ScInNb2O8 (P2, #3); LDA; effective mass of electrons 1.79 m_e
C6H8I4N4Pb (C2/c, #15); r²SCAN+rVV10; effective mass of electrons 6.50 m_e
K3Sc2CrSe6 (C2/m); r²SCAN+rVV10; effective mass of electrons 3.50 m_e
KGdMgSe3 (Cmcm, #63); r²SCAN+rVV10; effective mass of electrons 17.00 m_e
C7H14O6P2 (C2/c, #15); r²SCAN+rVV10; effective mass of electrons 1.10 m_e
Al2Ga2N3P (Cm); r²SCAN+D3(BJ)-ATM; effective mass of electrons 0.23 m_e
Li6NBr3 (Fm-3m, #225); r²SCAN; effective mass of electrons 0.37 m_e
Hg2SnS2Br2 (P21/c, #14); r²SCAN+rVV10; effective mass of electrons 0.64 m_e
Mg2AlTaO6 (Fm-3m, #225); mTASK; effective mass of electrons 0.40 m_e
K2SnHfSe4 (Imma, #74); LDA (remark: doubtful); effective mass of electrons 0.52 m_e
Na3YBi2Se6 (C2/m, #12); r²SCAN+rVV10; effective mass of electrons 0.49 m_e
InGa3Al2N6 (Pmm2); WC; effective mass of electrons 0.19 m_e